Simulation summary

Calculations on Sb on Te's site in Be7H4Te5 (space group P1) with the study of a defect in HSE06 (in r²SCAN+rVV10's lattice) yield a donor level below the CBM (HSE06) of 2.81 eV, an EA − E_VBM of the defect (HSE06) of 0.64 eV and a depth of the deepest CTL from the closest band edge (HSE06 hybrid functional) of 0.64 eV.